Simulation summary

cubic Laves phase Al2Pu | LDA (remark: not the ground state) | total spin moment 5.39 μB/formula unit